{"formula": "F12Ga3RbTl2", "sg": "R-3m", "xc": "DFT-r2SCAN", "electron mass (in the ab plane) [m_e]": 0.96, "electron mass (along c) [m_e]": 0.50}
{"formula": "ClPSe", "sg": "C2/m", "xc": "r2SCAN with spin–orbit coupling", "valence spin splitting [meV]": 0.00, "valence spin splitting coefficient α [eV Å]": 0.00, "conduction spin splitting [meV]": 0.00, "conduction spin splitting coefficient α [eV Å]": 0.00}
{"formula": "Bi3ZnZr5", "sg": "P63/mcm", "xc": "DFT-r2SCAN", "field gradient Vzz (Bi) [×10²¹ V/m²]": -14.1, "field gradient's asymmetry (Bi)": 0.58, "quadrupole coupling size (Bi) [MHz]": 143, "highest NQR line (Bi) [MHz]": 23.2}
{"formula": "LiGa(SO4)2", "sg": "C2/m", "xc": "DFT-r2SCAN", "volume [Å³/atom]": 10.9}
{"formula": "I2NbSeTe", "sg": "C2/m", "xc": "r2SCAN+D4", "bulk modulus [GPa]": 20}
{"formula": "ordered In0.25Al0.75N", "sg": "R3m", "case": "+1.2% biaxial strain in the (0001) plane", "xc": "WC", "calculated smallest direct gap [eV]": 1.485}
{"formula": "K3VSi2O7", "sg": "Cmcm", "xc": "DFT-HSE06", "calculated least direct gap [eV]": 3.10}
{"formula": "AgFeF5", "sg": "C2/c", "xc": "r2SCAN+U", "bulk modulus [GPa]": 35}
{"formula": "FO4PZr", "sg": "C2/c", "case": "chlorine dopant on an oxygen site (Cl_O), site 8f at 0.16 0.01 0.41, in the growth that favours it most", "xc": "r2SCAN with HSE06 band edges", "formation energy with Fermi level in mid gap [eV]": 0.58}
{"formula": "Nb6V2W", "sg": "P-1", "xc": "DFT-r2SCAN", "field gradient Vzz (V) [×10²¹ V/m²]": 0.93, "field gradient's asymmetry (V)": 0.79, "quadrupole coupling size (V) [MHz]": 1.17, "highest NQR line (V) [MHz]": 0.235, "field gradient Vzz (W) [×10²¹ V/m²]": -6.74, "field gradient's asymmetry (W)": 0.84}
{"formula": "Hf3Nb2Ga3", "sg": "P63/mcm", "case": "(10-10) surface, ending in Ga over Nb", "xc": "DFT-r2SCAN", "surface energy [J/m2]": 2.11}
{"formula": "gallium vanadate (GaVO4)", "sg": "Cmcm", "case": "silicon dopant on a gallium site (Si_Ga), in the growth that favours it most", "xc": "r2SCAN with HSE06 band edges", "remark": "further charges may be stable", "formation energy with Fermi level in mid gap [eV]": 0.84}
{"formula": "copper pyrovanadate (Cu2V2O7)", "sg": "Fdd2", "xc": "DFT-r2SCAN", "field gradient Vzz (Cu) [×10²¹ V/m²]": -13.4, "field gradient's asymmetry (Cu)": 0.39, "quadrupole coupling size (Cu) [MHz]": 71.4, "highest NQR line (Cu) [MHz]": 36.6, "field gradient Vzz (V) [×10²¹ V/m²]": 4.19, "field gradient's asymmetry (V)": 0.58}
{"formula": "F5Mn2", "sg": "P-1", "xc": "r2SCAN+U", "largest atomic moment [μB]": 4.11, "magnetisation [T]": 0.00}
{"formula": "hexagonal MgB2(10-10) grown on tetragonal PtS(100)", "xc": "r2SCAN+rVV10", "remark": "this method failed a lab check: work of separation", "work of separation [J/m²]": 3.07}
{"formula": "Ba2Rh3PdSn4", "sg": "P-4m2", "xc": "DFT-r2SCAN", "absorption of a small sphere in water (400 to 700 nm) [μm²/μm³]": 30, "absorption of a small sphere in water (700 to 1350 nm) [μm²/μm³]": 6.5}